Simulation summary

* PrRu₂Ge₂ (I4/mmm, #139): DFT-r2SCAN average Bader charge of Pr 1.64 e, average Bader charge of Ru -0.61 e, average Bader charge of Ge -0.21 e
* CoNi₆Rh₂ (C2/m, #12): DFT-r2SCAN average Bader charge of Co 0.23 e, average Bader charge of Ni 0.04 e, average Bader charge of Rh -0.22 e
* Ca₂PdAuN (P4/mmm, #123): DFT-r2SCAN average Bader charge of Ca 1.42 e, average Bader charge of Pd -0.15 e, average Bader charge of Au -1.23 e, average Bader charge of N -1.47 e
* TlHgUBr₆ (P3̄1c, #163): r2SCAN+U average Bader charge of Tl 0.75 e, average Bader charge of Hg 0.09 e, average Bader charge of U 2.28 e, average Bader charge of Br -0.52 e
* indium(III) iodide (C2/c, #15): r2SCAN+rVV10 average Bader charge of In 1.18 e, average Bader charge of I -0.39 e
* BaNiRhAs₂ (I4̄m2, #119): DFT-r2SCAN average Bader charge of Ba 1.32 e, average Bader charge of Ni 0.10 e, average Bader charge of Rh -0.33 e, average Bader charge of As -0.54 e
* YAlSe₃ (Cmc2₁, #36): r2SCAN+rVV10 average Bader charge of Y 1.97 e, average Bader charge of Al 2.22 e, average Bader charge of Se -1.40 e
* Ba₃GaAs₃ (Pnma, #62): r2SCAN+rVV10 average Bader charge of Ba 1.30 e, average Bader charge of Ga 0.48 e, average Bader charge of As -1.46 e
* ZrPt₄Al₃ (R3̄m, #166): DFT-r2SCAN average Bader charge of Zr 1.87 e, average Bader charge of Pt -2.08 e, average Bader charge of Al 2.15 e
* CmP5 (P21/m): DFT-r2SCAN mean net atomic charge of curium from Bader analysis 1.70 e, average Bader charge of P -0.34 e
* Ca₃Pd₂Au₉ (Immm, #71): DFT-r2SCAN average Bader charge of Ca 1.49 e, average Bader charge of Pd -0.18 e, average Bader charge of Au -0.46 e
* Hf₃Rh₄Ge₂Si₂ (Immm, #71): DFT-r2SCAN average Bader charge of Hf 1.72 e, average Bader charge of Rh -1.01 e, average Bader charge of Ge -0.91 e, average Bader charge of Si 0.35 e